Simulation summary

Compound, Space group, Case, Functional, Remark, Result
amorphous-SiO₂/mostly crystalline HfO₂ interface with an oxide layer of Rb and Ti in a 75:25 ratio, -, -, r²SCAN with HSE06's opening, a learned potential made the glass, calculated slab band gap 4.163 eV
anatase (titanium dioxide), -, Cl interstitial (Clᵢ), "the study of a defect (r²SCAN, against HSE06's band edges)", -, E_f(defect) at E_F = (E_V + E_C)/2 for the most favorable chemical potentials 4.82 eV; interstitial E_f at E_F = E_g/2 (elemental chemical potential) 3.62 eV
Sc₃YZn₈, "P3m1, no. 156", -, DFT (r2SCAN), -, ρλ figure of merit along the worst transport axis 21.6 ×10⁻¹⁶ Ω m²
L10 manganese aluminum, -, at 300 K, DFT (r2SCAN), "metallic, and in good metals electrons carry most of the heat; the lattice part leaves out scattering by electrons, so may be too high", electronic thermal conductivity at room temperature from the Wiedemann–Franz law (PBEsol) 52 W/m-K; lattice thermal conductivity κ_L 28 W/m-K; lattice contribution to thermal conductivity in the isotopically pure limit 28 W/m-K; polycrystalline lattice thermal conductivity (100 nm grain size) 20 W/m-K; thermal diffusivity of the lattice 10 mm²/s; constant-volume heat capacity 2.65 MJ/(m³ K); heat-capacity-weighted anharmonic linewidth-to-frequency ratio in percent 0.60